{"compound": "TaPbS2", "space_group": "P6_3/mmc", "method": "G0W0 from r2SCAN", "G0W0/r2SCAN relative band narrowing at EF [%]": 0.00, "width of the occupied bands in r²SCAN-based single-shot GW [eV]": 11.10, "G_0W_0(r²SCAN) QP spectral weight Z at the Fermi energy": 0.696}